Calculated properties

kesterite-type Cu2ZnSnS4 by r2SCAN => temperature coefficient of the valence band edge at room temperature (fixed lattice) -0.04 meV/K, shift of the valence band top due to zero-point vibrations in a fixed cell 11 meV, VBM renormalization at room temperature without thermal expansion -2 meV
Rh2ZrAl [P4/mmm] by r2SCAN => real part of the dielectric function at 633 nm 3.3, imaginary part of the dielectric constant at a wavelength of 633 nm 19